Simulation summary

With r2SCAN, we obtain for HfTi2Se [Cmcm] an ε2^inter(0.5 eV) of 58, an ε2^inter(0.75 eV) of 48, an ε2^inter(1 eV) of 42, an ε2^inter(1.25 eV) of 31, an ε2^inter(1.5 eV) of 28 and an ε2^inter(2 eV) of 21.
With r2SCAN, we obtain for Mg3Pd2Sn2 [C2/m] an ε2^inter(3 eV) of 14 and an ε2^inter(5 eV) of 6.4.
With r2SCAN, we obtain for VCoB3 [Cmcm] an ε2^inter(0.5 eV) of 45, an ε2^inter(0.75 eV) of 46, an ε2^inter(1 eV) of 33, an ε2^inter(1.25 eV) of 29, an ε2^inter(1.5 eV) of 33 and an ε2^inter(2 eV) of 24.
Calculations on Y6CuS4 [Cmcm] with r2SCAN yield an ε2^inter(0.5 eV) of 58, an ε2^inter(0.75 eV) of 31, an ε2^inter(1 eV) of 25, an ε2^inter(1.25 eV) of 23, an ε2^inter(1.5 eV) of 20 and an ε2^inter(2 eV) of 7.6.
Calculations on Mg2ZrTi [P4mm] with r2SCAN yield an ε2^inter(3 eV) of 15 and an ε2^inter(5 eV) of 4.1.
With r2SCAN, we obtain for ScNi3Al9 [R32] an ε2^inter(0.5 eV) of 27, an ε2^inter(0.75 eV) of 17, an ε2^inter(1 eV) of 19, an ε2^inter(1.25 eV) of 22, an ε2^inter(1.5 eV) of 24 and an ε2^inter(2 eV) of 23.
With r2SCAN, we obtain for SnNbS2 [P63/mmc] an ε2^inter(0.5 eV) of 19, an ε2^inter(0.75 eV) of 8.3, an ε2^inter(1 eV) of 13, an ε2^inter(1.25 eV) of 8.7, an ε2^inter(1.5 eV) of 8.4 and an ε2^inter(2 eV) of 9.3.
With r2SCAN, we obtain for Zr2GaSi [Amm2] an ε2^inter(0.5 eV) of 27, an ε2^inter(0.75 eV) of 28, an ε2^inter(1 eV) of 22, an ε2^inter(1.25 eV) of 20, an ε2^inter(1.5 eV) of 19 and an ε2^inter(2 eV) of 19.
With r2SCAN, we obtain for Mg2IrBi [P4/mmm] an ε2^inter(0.5 eV) of 26, an ε2^inter(0.75 eV) of 22, an ε2^inter(1 eV) of 23, an ε2^inter(1.25 eV) of 18, an ε2^inter(1.5 eV) of 13 and an ε2^inter(2 eV) of 14.
With r2SCAN, we obtain for La4Ir3Ga16 [P4/mmm] an ε2^inter(0.5 eV) of 25, an ε2^inter(0.75 eV) of 23, an ε2^inter(1 eV) of 26, an ε2^inter(1.25 eV) of 36, an ε2^inter(1.5 eV) of 38 and an ε2^inter(2 eV) of 26.
Calculations on La2Cu2In3 [C2/m] with r2SCAN yield an ε2^inter(3 eV) of 11 and an ε2^inter(5 eV) of 6.8.
Calculations on NiPt3 [Cmmm] with r2SCAN yield an ε2^inter(0.5 eV) of 135, an ε2^inter(0.75 eV) of 71, an ε2^inter(1 eV) of 46, an ε2^inter(1.25 eV) of 39, an ε2^inter(1.5 eV) of 31 and an ε2^inter(2 eV) of 21.